Computed values

scandium nickel antimonide Sc5Ni2Sb (space group I4/mcm), nonmagnetic calculation by r²SCAN -> volume 19.8 A^3/atom